First-principles data

formula; symmetry; theory; electron mass (in the ab plane) [m_e]
CsTl2V3F12; No. 166; r²SCAN+U; 6.4